r2SCAN+rVV10 gives CaY₁₀HfON₁₁ [No. 123] a cell volume V of 340.8 Å³ and a number of atoms in the cell of 24.

MACE-MPA-0 (machine-learned potential) predicts that LaY7O8H8 [P4mm] has a cell volume V (Z = 1) of 309.8 Å³.

DFT (r2SCAN) gives FeIn(BO₃)₂ [No. 148] a cell volume V (hexagonal axes, 30 atoms) of 291.6 Å³.

SCAN+rVV10 predicts that NiCoS₂ [No. 115] has a cell volume V of 64.80 Å³ and a number of formula units Z of 1.

MACE-MPA-0 (machine-learned potential) gives Na2TeO3 [P-3] a cell volume V (Z = 2) of 188.7 Å³.

r2SCAN+rVV10 gives Hg₈Zn₃MoTe₁₂ [No. 1] a cell volume V (Z = 1) of 783.6 Å³.

hybrid DFT (HSE06) predicts that Ti3Pt4 [I4/mmm] has a cell volume V of 221.3 Å³ and a number of atoms in the cell of 14.

PET-MAD-S 1.6 (machine-learned potential) gives Hg3InGa2C3 [P-62m] a cell volume V of 160.1 Å³, a number of formula units Z of 1 and a volume per atom of 17.79 Å³.

DFT (r2SCAN) gives MgCd₂HgSe₄ [No. 38] a cell volume V of 453.7 Å³ and a number of atoms in the cell of 16.

DFT (r2SCAN) gives Pb2SnSTe2 [I4/mmm] a cell volume V (Z = 2) of 381.5 Å³ and a volume per atom of 31.79 Å³.

WC gives cubic rubidium niobate a cell volume V of 65.04 Å³ and a number of formula units Z of 1.

r2SCAN-L gives BaAg2SbSi [I4mm] a cell volume V of 247.2 Å³, a number of atoms in the cell of 10 and a volume per atom of 24.72 Å³.

DFT (r2SCAN) gives Cu₂GaAlSe₄ [No. 82] a cell volume V of 347.4 Å³ and a number of formula units Z of 2.

r2SCAN+D3(BJ) gives Ir₃RhCu [No. 8] a cell volume V of 134.8 Å³, a number of formula units Z of 2 and a volume per atom of 13.48 Å³.

MACE-MPA-0 (machine-learned potential) predicts that Lu4ScGaAl2O12 [R3] has a cell volume V (hexagonal axes) of 700.3 Å³ and a number of atoms in the cell of 60.

r2SCAN+SOC gives RhAlCu₄ [No. 123] a cell volume V (6 atoms) of 73.46 Å³ and a volume per atom of 12.24 Å³.